Calculated properties

ordered Hf0.5Zr0.5SiO4 in Pm, keeping the HfZrTi2O8 lattice by GGA-PBEsol (remark: doubtful) -> electron effective mass m* 2.19 m₀
PaSeSBr in P3m1 by r2SCAN+rVV10 -> electron effective mass m* 11.00 m₀
ordered Mg0.5Zn0.5O in Cm, (001) plane strained biaxially by +1.6% by r2SCAN meta-GGA -> electron effective mass m* 0.29 m₀
BaPtS2 in Cmcm by r2SCAN+rVV10 -> electron effective mass m* 0.64 m₀
Mg2CrWO6 in P2_1/c by r2SCAN+U -> electron effective mass m* 1.10 m₀
C11H8N2 in Cc by r2SCAN+rVV10 -> electron effective mass m* 6.60 m₀
FrKTl2Cl8 in I-4 by r2SCAN+rVV10 -> electron effective mass m* 0.83 m₀
Ga(SO4)F in C2/c by r2SCAN meta-GGA -> electron effective mass m* 0.50 m₀